With r2SCAN+rVV10, we obtain for Ag3InCl8 in C2/m a D_calc of 4.15 g/cm³.
Calculations on inverse Heusler Fe2RhSi with r2SCAN yield a shear modulus μ of 77.2 GPa, a Young's modulus E of 208 GPa, a transverse contraction ratio of 0.35, a D_calc of 8.39 g/cm³, a bulk modulus (K) of 224 GPa and an A^U of 1.6.
With r2SCAN + spin-orbit coupling, we obtain for mobile holes (h⁺) in C14H16N14Zn in C2/m (remark: The holes are so heavy that they may hop rather than move in bands, which the calculation assumes) a maximum PF/τ at 300 K of 4.5 ×10¹⁰ W/(m K² s), a maximum PF/τ at 600 K of 3.6 ×10¹⁰ W/(m K² s) and a maximum PF/τ at 900 K of 3.0 ×10¹⁰ W/(m K² s).
With r2SCAN+rVV10, we obtain for Li3Pb2NpSe6 in C2/m a lead electric field gradient (V_zz) of 1.87 ×10²¹ V/m² and a η_Q(Pb) of 0.29.
Calculations on YNiPtGa in P6_3mc with r2SCAN yield a compression modulus of 110 GPa.
Calculations on Tb2Co(SO4)2(TeO3)2 in P-1 with r2SCAN+U and HSE06 yield a maximum polar-mode LO frequency ω_LO of 1228 1/cm.
With r2SCAN, we obtain for Sc2Ru5B2Sb in P4/mbm a lightness (L*) of 72, an a* of 0.00, a CIELAB yellow-blue coordinate b* of -5 and a chroma (C*_ab) of 5.
Calculations on TiSi4TaC6 in P3m1 with r2SCAN yield a ΔH_f of -0.19 eV atom⁻¹.
Calculations on InIrO4 in I41md with r2SCAN yield a ratio of bulk modulus to shear modulus of 3.20, a speed of sound (longitudinal) of 5.78 km/s, a transverse speed of sound of 2.71 km/s, a Debye-averaged speed of sound of 3.05 km/s, a T_Debye of 400 K and a κ_ph,min of 1.2 W/m·K.
With r2SCAN+U, we obtain for Pb2CrF7 in P2_1/c (remark: without LO-TO splitting) a highest phonon wavenumber at q = 0 (without LO–TO splitting) of 562 1/cm.
Calculations on CuGa2O(SeO3)3 in Pmna with r2SCAN+U yield an average spin moment per Cu atom including induced moments of 1 Bohr magnetons.
Calculations on La2ScNiIr2Sn3 in Amm2 with r2SCAN yield a ΔH_f of -0.76 eV atom⁻¹.
Calculations on a random substitutional alloy of Lu0.5La1.5O3 in Ia-3 with r2SCAN yield a ΔH_mix of 33.2 meV atom⁻¹, an Ω (regular solution model) of 0.443 eV per shared site, a D_calc of 6.65 g/cm³ and a V/V_Vegard − 1 of -0.1 %.
Calculations on Mg3Cd4Se7 in R3m with PBEsol yield a ΔH_f of -0.84 eV atom⁻¹.
Calculations on Al2BP2As in I-4m2 with PBEsol yield a C13 of 68.38 GPa, a C33 of 184.4 GPa, a C44 of 60.09 GPa, a Poisson's ratio (Hill) of 0.269, a calculated Vickers hardness (empirical relation) of 8.051 GPa and a polycrystalline longitudinal elastic wave velocity v_l of 7.366 km/s.
With HSE06, we obtain for NiPtO4 in P-3m1 (4 + 4 superlattice) (remark: doubtful: it includes the strain energy of another functional's geometry) a ΔH_f of -0.45 eV atom⁻¹.
Calculations on CsTbCdTe3 in Cmcm (at 300 K) with r2SCAN+rVV10 yield a median free path of the heat carriers of 16 nm, a median phonon group velocity (heat-carrying modes) of 1.3 km/s and a median relaxation time of heat-carrying phonons of 12 ps.
Calculations on Ba2Ag4InGe3 in P-4m2 with r2SCAN yield an ε_2 at 3 eV excluding the intraband (Drude) term of 9.0 and an ε_2 at 5 eV excluding the intraband (Drude) term of 6.3.
With HSE06 + spin-orbit coupling, we obtain for n-type conduction in BaGa2O4 in Ama2 a Seebeck coefficient (1e+18 cm⁻³ doping, 300 K) of -372 uV/K, a Seebeck coefficient (1e+19 cm⁻³ doping, 300 K) of -184 uV/K and a Seebeck coefficient (1e+20 cm⁻³ doping, 300 K) of -54 uV/K.
Calculations on BaMn(SeO4)2 in R-3 with r2SCAN+U yield a rate of change of the band gap with pressure of -27.4 meV/GPa, a calculated volumetric deformation potential of the energy gap of 1.36 eV, a calculated logarithmic volume derivative of the minimum direct bandgap of 1.13 eV, a logarithmic volume derivative of the magnetic moment of 0.00 and a bulk modulus (K) of 49.6 GPa.
With LDA, we obtain for La2Te2HF in P-6m2 (remark: without LO-TO splitting) a highest phonon wavenumber at q = 0 (without LO–TO splitting) of 884 1/cm.
Calculations on C22H8F8I4 in P-1 with r2SCAN+rVV10 yield an electron mass 7° off the [11−1] direction of 0.48 m0, an electron mass 9° off the [101] direction of 5.8 m0 and an electron mass 14° off the [1−10] direction of 7.1 m0.
With r2SCAN+rVV10 with HSE06 band edges, we obtain for a V (110) (Im-3m) contact to CaMoO4 (001) (I4_1/a) (remark: this method failed a lab check: a barrier's change between two metals on one substrate) an n-type SBH of 0.356 eV and a p-type SBH of 4.46 eV.
Calculations on AmSi2O2N2 in P1 with r2SCAN yield an energy separation between the spin-up and spin-down valence band maxima of 3.75 eV and an E_CBM(opposite spin) − E_CBM of 0.53 eV.